First-principles data

Compound & Symmetry & System & Theory & Remark & Total magnetic moment per atom [μ_B/atom] \\
\hline
RaSnWO₆ & P6₃/mmc & - & DFT (r2SCAN) & - & 0.00 \\
MnSbS₂Br & C2/m & - & r²SCAN+U+rVV10 & - & 0.00 \\
ZrNi₃Ga₂ & P6₃/mmc & - & DFT (r2SCAN) & - & 0.00 \\
Tl₄MnI₇ & P2₁/m & - & r²SCAN+U+rVV10 & - & 0.42 \\
Ni4InSb & P-6m2 & - & r²SCAN+rVV10 & - & 0.00 \\
NaLi₂MoF₆ & R3̄ & - & hybrid DFT (HSE06) & - & 0.30 \\
CsCu₅S₃ & Pmma & - & DFT (r2SCAN) & - & 0.00 \\
Sr₃SnOS₄ & P6₃/mmc & - & DFT (r2SCAN) & - & 0.00 \\
zinc-blende RuC & - & - & DFT (r2SCAN) & - & 0.00 \\
Ti₃SiC₂ MAX phase & - & - & SCAN & - & 0.00 \\
PtCoNiCuRu₄ & I4mm & - & DFT (r2SCAN) & - & 0.51 \\
Er2Hf2O7 & Fd-3m & - & hybrid DFT (HSE06) & 4f moments left out & 0.00 \\
ordered scheelite-type Bi₃FeMo₂O₁₂ & - & - & DFT (r2SCAN) & - & 0.00 \\
V₁₅Mo & Cmmm & - & DFT (r2SCAN) & - & 0.00 \\
Na₂PuZr₂Se₆ & C2/m & - & r²SCAN+rVV10 & - & 0.00 \\
Ba2WCuO6 & I4/mmm & +1% biaxial strain in the (001) plane & DFT (r2SCAN) & - & 0.10 \\
PtPd₃Mn₄ & I4/mmm & - & hybrid DFT (HSE06) & - & 0.00 \\
CoSeO₃·H₂O & P2₁/c & - & r²SCAN+U+rVV10 & - & 0.00 \\
CuBe₈Ge₄Si₃P₁₆ & I4̄ & - & DFT (r2SCAN) & - & 0.00 \\
weberite-type Ca₂Sb₂O₇ & - & - & DFT (r2SCAN) & - & 0.00 \\
C40 VSi2 & P6422 & - & DFT (r2SCAN) & - & 0.06 \\
NaCa₂MoF₈ & Cmmm & - & r²SCAN+U & - & 0.25 \\
Ca₆Rh₂Pd & Immm & - & DFT (r2SCAN) & - & 0.03 \\
CaMnFeSi₂ & I4̄m2 & (100) slab, 7.7 Å film & BLYP & - & 0.80 \\
La₃LuCu₂O₈ & P4mm & - & r²SCAN+U & - & 0.00 \\
Cs₁₀As₂S₈BrCl₃ & Cm & - & HSEsol & - & 0.00 \\
Fe₂Rh₄InAl & P4/mmm & - & DFT (r2SCAN) & - & 1.12 \\
KCu₂SnF₈ & P1̄ & - & r²SCAN+U & - & 0.08 \\
C₁₃H₁₄CuN₄O₂S & P1̄ & - & r²SCAN+rVV10 & - & 0.00 \\
MnSn₂S₄ & Imma & - & DFT (r2SCAN) & - & 0.61 \\
Cs₃RbOs₂O₈ & P3̄m1 & - & DFT (r2SCAN) & - & 0.00 \\
LiInSe2 & Pna21 & - & r²SCAN+rVV10 & - & 0.00 \\